Task: estimate the GGA-PBEsol result for BCY (Cmcm, No. 63).
Answer: total magnetic moment per formula unit 0.00 μB

Q: What does r²SCAN give for GaN₄TaZn₂ (Pmn2₁, No. 31)?
A: The total magnetic moment per formula unit is 0.00 μB.